cubic BiPtTe [P2$_1$3, no. 198] / r²SCAN+rVV10 / formation energy from the elements: -0.37 eV atom⁻¹
cubic Hf$_6$WSi [Pm-3, no. 200] / PBEsol / formation energy from the elements: -0.05 eV atom⁻¹
orthorhombic MgHg$_2$ZnTe$_4$ [Pmm2, no. 25] / r²SCAN+D3(BJ) / formation energy from the elements: -0.46 eV atom⁻¹
orthorhombic NiSO$_4$ [Cmcm, no. 63] / optB86b-vdW / formation energy from the elements: -1.20 eV atom⁻¹ [experimental value: formation enthalpy -872.9 kJ/mol (298.15 K)]
cubic Nb$_3$Al$_3$C [Fd-3m, no. 227] / r2SCAN / formation energy from the elements: -0.51 eV atom⁻¹
tetragonal MoTi$_4$C$_5$ [I4/m, no. 87] / PBEsol / formation energy from the elements: -0.80 eV atom⁻¹
trigonal Cs$_2$KBr$_3$ [P-3m1, no. 164] / HSE06 / formation energy from the elements: -1.95 eV atom⁻¹
cubic MnHfF$_6$ [Fm-3m, no. 225] / r²SCAN+U / formation energy from the elements: -3.67 eV atom⁻¹
rhombohedral Li$_2$Ca$_8$O$_9$ [R-3m, no. 166] / r2SCAN / formation energy from the elements: -3.02 eV atom⁻¹
orthorhombic Y$_2$ZrO$_5$ [Pnma, no. 62] / HSEsol / formation energy from the elements: -3.77 eV atom⁻¹
tetragonal La$_2$HfScGa$_4$ [P4/mmm, no. 123] / PBEsol / formation energy from the elements: -0.53 eV atom⁻¹
Cu0.492Au0.508 [Fm-3m], random alloy / r2SCAN / formation energy from the elements: -0.01 eV atom⁻¹